r2SCAN+rVV10 run on Bi₂B₉S₉ (space group No. 2), spin-restricted finished: K_0 = 42 GPa
HSE06 run on kesterite SnZnCuAgSe₄, substitutional N on the Se site finished: (0/-) defect level above the top of the valence band = 0.11 eV, (0/-) defect level below the bottom of the conduction band = 0.68 eV
r2SCAN run on VZr₆Sb₂ (space group No. 189) finished: ρ_calc = 7.06 g/cm3
r2SCAN+SOC run on NbBaO₃ (space group No. 194) (remark: The undoped crystal's own electrons and holes change the coefficient by 10 μV/K or more up to 10¹⁹ per cm³ at 300 K, up to 10²⁰ at 600 K and up to 10²⁰ at 900 K, and the second set's often at heavier doping and lower temperature too. Those values hang on the gap, and on giving electrons and holes the same relaxation time. r2SCAN usually makes a gap too narrow. HSE06 gives these bands a gap of 0.84 eV) finished: undoped electrical conductivity over relaxation time along the a axis at room temperature = 0.32 ×10¹⁸ per Ω m s, undoped electrical conductivity over relaxation time along the a axis at 600 K = 1.9 ×10¹⁸ per Ω m s, undoped electrical conductivity over relaxation time along the a axis at 900 K = 4.6 ×10¹⁸ per Ω m s, intrinsic c-axis conductivity per unit relaxation time (σ_c/τ) at room temperature = 0.92 ×10¹⁸ per Ω m s, intrinsic c-axis conductivity per unit relaxation time (σ_c/τ) at T = 600 K = 5.4 ×10¹⁸ per Ω m s, intrinsic c-axis conductivity per unit relaxation time (σ_c/τ) at T = 900 K = 12 ×10¹⁸ per Ω m s
r2SCAN+U+rVV10 run on W₂Rb₃Cl₉ (space group No. 194) finished: m* of holes parallel to the (001) plane = 2.7 m_e
r2SCAN run on Zn₂PtMn (space group No. 225) finished: imaginary part of the interband dielectric function at 0.5 eV = 27, imaginary part of the interband dielectric function at 0.75 eV = 18, imaginary part of the interband dielectric function at 1 eV = 8.4, imaginary part of the interband dielectric function at 1.25 eV = 8.0, imaginary part of the interband dielectric function at 1.5 eV = 8.6, imaginary part of the interband dielectric function at 2 eV = 9.6
HSE06 run on Mg3Hg2ZnTe6 (space group Cm), on the lattice of Cd3Hg2ZnTe6 finished: computed minimum direct energy gap = 1.561 eV
r2SCAN run on Co₂BaB₂ (space group No. 139), (100) facet, 12.6 Å thick film finished: average nearest-neighbour interatomic distance = 2.177 Å, extent of the slab's atomic coordinates along the surface normal = 11.41 Å, minimum nearest-neighbour distance = 1.876 Å
HSE06 run on diamond (C), Sn–Sn complex (Sn_C–Sn_C) (remark: Sn_C–Sn_C(-2) may not be converged) finished: metastable (-/2-) defect level above the top of the valence band = 4.20 eV, metastable (-/2-) defect level below the bottom of the conduction band = 1.10 eV
r2SCAN+SOC run on Rb2TeSe2 (space group Cmc21), holes (remark: The undoped crystal's own electrons and holes change the coefficient by 10 μV/K or more up to 10¹⁹ per cm³ at 900 K, and the second set's often at heavier doping and lower temperature too. Those values hang on the gap, and on giving electrons and holes the same relaxation time. r2SCAN usually makes a gap too narrow. HSE06 gives these bands a gap of 1.41 eV) finished: Seebeck coefficient at 900 K and a carrier concentration of 1e+18 cm⁻³ = 64 μV/K, Seebeck coefficient at 900 K and a carrier concentration of 1e+19 cm⁻³ = 512 μV/K, Seebeck coefficient at 900 K and a carrier concentration of 1e+20 cm⁻³ = 332 μV/K, Seebeck coefficient at 900 K and a carrier concentration of 1e+21 cm⁻³ = 141 μV/K
HSE06+SOC run on Si₁₋ₓGeₓ (x = 0.90625)/Si₁₋ₓGeₓ (x = 0.71875), strained to Si₀.₃₇₅Ge₀.₆₂₅ (001) finished: conduction band discontinuity ΔE_c (positive if higher in Si₀.₂₈₁₂₅Ge₀.₇₁₈₇₅) = -0.0701 eV, valence band discontinuity ΔE_v (positive if higher in Si₀.₀₉₃₇₅Ge₀.₉₀₆₂₅) = 0.197 eV, computed energy gap of Si₀.₀₉₃₇₅Ge₀.₉₀₆₂₅ = 0.802 eV, computed energy gap of Si₀.₂₈₁₂₅Ge₀.₇₁₈₇₅ = 0.928 eV
r2SCAN run on SnCdPb₂Te₄ (space group No. 99), (110) facet, 9.5 Å thick film finished: surface ionization potential = 4.30 eV